Computed values

Compound & Symmetry & Theory & Result \\
\hline
wittichenite BiCu$_3$S$_3$ & - & r2SCAN meta-GGA & occupied S 3p band centre relative to the VBM -4.08 eV \\
Ga$_2$Se$_2$S & Cc, No. 9 & r2SCAN meta-GGA & occupied S 3p band centre relative to the VBM -3.55 eV \\
K$_2$AgYCl$_6$ (potassium silver yttrium chloride) & P2$_1$/c, No. 14 & r2SCAN+rVV10 & occupied Cl 3p band centre relative to the VBM -2.28 eV \\
CdPSe$_2$S & C2/m, No. 12 & r2SCAN+rVV10 & occupied S 3p band centre relative to the VBM -2.93 eV \\
RbAlTe$_2$ (rubidium aluminum telluride) & I4/mcm, No. 140 & r2SCAN+rVV10 & occupied Te 5p band centre relative to the VBM -1.54 eV \\
zinc-blende indium(III) antimonide & - & r2SCAN+rVV10 & occupied Sb 5p band centre relative to the VBM -2.54 eV \\
Gd$_3$CuSnS$_7$ (gadolinium copper tin sulfide) & P6$_3$, No. 173 & r2SCAN meta-GGA & occupied Sn 5s band centre relative to the VBM -8.68 eV; Sn 5p PDOS per atom integrated over occupied states 1.9; S 3p PDOS per atom integrated over occupied states 4.7; occupied S 3p band centre relative to the VBM -2.61 eV \\
Cs$_3$Na$_3$PbBr$_8$ (cesium sodium lead bromide) & R$\bar{3}$m, No. 166 & r2SCAN+rVV10 & occupied Br 4p band centre relative to the VBM -1.30 eV \\
Rb$_3$NaCe$_2$Se$_6$ (rubidium sodium cerium selenide) & C2/m, No. 12 & r2SCAN+rVV10 & occupied Se 4p band centre relative to the VBM -0.94 eV \\
BaGdAgSe$_2$S & Cmcm, No. 63 & r2SCAN+rVV10 & occupied Gd 4f band centre relative to the VBM -4.73 eV; Se 4p PDOS per atom integrated over occupied states 5.0; occupied Se 4p band centre relative to the VBM -1.93 eV; S 3p PDOS per atom integrated over occupied states 5.0; occupied S 3p band centre relative to the VBM -2.74 eV \\
Ba$_3$InP$_3$ (barium indium phosphide) & Cmce, No. 64 & r2SCAN+rVV10 & occupied P 3p band centre relative to the VBM -1.17 eV \\
Rb2LaInBr6 & P21/c & r2SCAN+rVV10 & occupied In 5s band centre relative to the VBM -2.23 eV; In 5p PDOS per atom integrated over occupied states 0.9; Br 4p PDOS per atom integrated over occupied states 5.5; occupied Br 4p band centre relative to the VBM -2.19 eV \\
Ag1 Gd3 S7 Sn1 & P6$_{3}$, #173 & r2SCAN meta-GGA & occupied Sn 5s band centre relative to the VBM -8.41 eV; Sn 5p PDOS per atom integrated over occupied states 1.9; S 3p PDOS per atom integrated over occupied states 4.7; occupied S 3p band centre relative to the VBM -2.33 eV \\
BaYCuTe$_2$S & Cmcm, No. 63 & r2SCAN+rVV10 & occupied Te 5s band centre relative to the VBM -10.75 eV; Te 5p PDOS per atom integrated over occupied states 4.9; occupied Te 5p band centre relative to the VBM -2.33 eV; S 3p PDOS per atom integrated over occupied states 5.0; occupied S 3p band centre relative to the VBM -3.51 eV \\
Cu$_2$CdSiSe$_4$ & I$\bar{4}$2m, No. 121 & r2SCAN meta-GGA & occupied Se 4p band centre relative to the VBM -3.72 eV \\
RbPbSb (rubidium lead antimonide) & Pnma, No. 62 & r2SCAN+rVV10 & occupied Sb 5s band centre relative to the VBM -8.88 eV; Sb 5p PDOS per atom integrated over occupied states 3.8; occupied Sb 5p band centre relative to the VBM -2.12 eV \\